Calculated properties

With SevenNet-l3i5 (machine-learned potential), we obtain for InGa7AsP7 (Pmm2) (short dopant–dopant distance) (remark: doubtful: the cells may differ in a second way, such as a distortion that only some of them made, so their differences needn't come from the stated change) a pairwise interaction energy ΔE_int (positive = repulsive) of 0.003 eV.
Calculations on Cd6SnSi5P9As3 (P1) (short dopant–dopant distance) with r²SCAN+SOC (remark: doubtful: it includes the strain energy of another functional's geometry) yield a pairwise interaction energy ΔE_int (positive = repulsive) of 0.035 eV.
Calculations on B24AuSi7 (P1) (far pair) with DFT (PBEsol) (remark: doubtful: the cell isn't fully relaxed) yield a pairwise interaction energy ΔE_int (positive = repulsive) of -0.672 eV.
With r2SCAN meta-GGA, we obtain for Ir4NbSn7 (Amm2) (middle one of the dopant pairs) (remark: doubtful) a pairwise interaction energy ΔE_int (positive = repulsive) of 0.197 eV.